Formula & Symmetry & Theory & Result \\
\hline
orthorhombic Sc$_2$TaAsO$_8$ & Cmmm, #65 & PBEsol & volume of the unit cell (24 atoms) 267.6 Å³; volume per atom 11.15 Å³ \\
orthorhombic AuInTe$_2$ & Ibam, #72 & r²SCAN+rVV10 & volume of the unit cell (Z = 4) 503.0 Å³ \\
LaRhTe & F-43m & r²SCAN & volume of the unit cell (Z = 4) 306.5 Å³; volume per atom 25.54 Å³ \\
orthorhombic NbNi$_3$ & Fmmm, #69 & PBEsol & volume of the unit cell 190.2 Å³; number of formula units Z 4 \\